First-principles data

| compound | space group | method | remark | magnetic moment [μB/formula unit] |
|---|---|---|---|---|
| MnZn$_{4}$ | Im$\bar{3}$m | TPSS | not the ground state | 0.00 |
| rock salt zirconium monophosphide | - | r2SCAN+rVV10 | - | 0.00 |
| Cu3Nb2O8 | P-1 | r2SCAN+U | - | 0.00 |
| NaGaGe2O6 | C2/c | hybrid DFT (HSE06) | - | 0.00 |
| PrTiO$_{2}$S | P4/mmm | LAK | not the ground state | 2.48 |
| vanadyl molybdate (VMoO$_{5}$) | Cm | r2SCAN+U | - | 0.00 |
| LaBr$_{4}$O$_{2}$(ClO$_{2}$) | P1 | r2SCAN+rVV10 | - | 0.00 |
| cobalt phosphorus trisulfide (CoPS$_{3}$) | C2/m | revPBE | it relaxed far from the starting structure; in its own antiferromagnetic order | 0.00 |
| lead nickel tungstate (Pb$_{2}$NiWO$_{6}$) | Pnma | r2SCAN+U | - | 0.00 |
| Cu$_{2}$CoO$_{4}$ | Fd$\bar{3}$m | DFT (r2SCAN) | - | 0.69 |
| Eu$_{2}$AsH$_{2}$ | P$\bar{3}$m1 | DFT (r2SCAN) | the magnetic order is undecided | 13.0 |
| SrMo$_{2}$(PO$_{4}$)$_{3}$ | P$\bar{1}$ | r2SCAN+U | - | 0.00 |
| Zr$_{5}$Ru$_{6}$As$_{6}$ | Im$\bar{3}$m | DFT (PBE) | - | 0.00 |
| Mn$_{3}$Fe$_{9}$O$_{16}$ | P$\bar{4}$m2 | r2SCAN+U | - | 21.0 |
| CoFBr | P2$_{1}$/m | r2SCAN+rVV10 | another spin order may be lower | 3.0 |
| Mo$_{2}$GaN | Cmcm | DFT (r2SCAN) | - | 0.00 |
| Ti$_{3}$SiO$_{6}$ | Pca2$_{1}$ | r2SCAN+U | - | 0.00 |
| ZnSc(PO$_{4}$)F$_{2}$ | Pna2$_{1}$ | hybrid DFT (HSE06) | - | 0.00 |
| potassium bromate (KBrO$_{3}$) | R3m | DFT (r2SCAN) | - | 0.00 |
| InZrS2 | P-3m1 | r2SCAN+rVV10 | - | 0.00 |
| BaSrBiSbO$_{6}$ | R3 | DFT (r2SCAN) | - | 0.00 |
| Au5Pb | P6/mmm | DFT (PBEsol) | - | 0.00 |
| Ca3AlSb3 | Pnma | DFT (r2SCAN) | - | 0.00 |
| Fe$_{5}$Si | P$\bar{3}$m1 | DFT (r2SCAN) | - | 12.43 |
| La$_{2}$CoSi | R3m | r2SCAN+rVV10 | - | 0.00 |
| ReO3-type titanium trifluoride | - | PBEsol+U | - | 1.00 |
| Mg3In2As4 | P-43m | rev-vdW-DF2 | - | 0.00 |
| Sc$_{6}$Zr$_{2}$O | C2/m | DFT (r2SCAN) | - | 0.00 |
| TiMo$_{3}$Mn$_{2}$B$_{4}$ | Amm2 | DFT (r2SCAN) | - | 0.00 |
| FeAu$_{2}$In | Pmmm | vdW-DF-C09 | - | 0.00 |
| ferroelectric orthorhombic zirconia | - | HSEsol | - | 0.00 |
| RuCoIr | P3m1 | PW91 | not the ground state | 1.27 |